First-principles data

Calculations on LuCoGe3 in Cmmm with r²SCAN yield a unit-cell volume (Z = 4) of 346.0 Å³.
With SevenNet-0 (machine-learned potential), we obtain for PtPdTe2Se2 in Pc a unit-cell volume (Z = 2) of 271.0 Å³.
Calculations on In3GaTe4 in I-42m with LDA yield a unit-cell volume of 455.3 Å³ and a number of formula units Z of 2.
Calculations on NaAcTi2O6 in Amm2 with rev-vdW-DF2 yield a unit-cell volume (Z = 2) of 240.8 Å³ and a volume per atom of 12.04 Å³.
Calculations on Fe6GaGe in P4/mmm with r2SCAN+rVV10 yield a unit-cell volume (8 atoms) of 96.06 Å³.
With r²SCAN, we obtain for tetrataenite (NiFe) a unit-cell volume of 22.26 Å³, a number of formula units Z of 1 and a volume per atom of 11.13 Å³.
With PBEsol+D3(BJ), we obtain for Ga2AlAs3 in I-4m2 a unit-cell volume of 268.6 Å³ and a number of formula units Z of 2.
Calculations on Zn2TaN3 in Cmc2_1 with r²SCAN yield a unit-cell volume (24 atoms) of 303.6 Å³.
With HSE06, we obtain for Hf2ZrCo3Zn3In3 in Imm2 a unit-cell volume of 383.2 Å³ and a number of atoms in the cell of 24.
Calculations on V6CSb in R-3 with PBEsol yield a unit-cell volume (hexagonal axes) of 312.3 Å³ and a number of atoms in the cell of 24.
Calculations on Sc3Se3S in I4_132 with r²SCAN yield a unit-cell volume of 1233 Å³ and a number of atoms in the cell of 56.
Calculations on IrAg3 in Cmmm with r²SCAN yield a unit-cell volume of 524.8 Å³ and a number of formula units Z of 8.